## AlGaP$_2$ in #115
DFT-PBEsol results
unit cell volume: 81.19 Å³
number of atoms in the cell: 4

## Li4(OH)3Cl in P21/m
r2SCAN+rVV10 results
unit cell volume (Z = 2): 236.1 Å³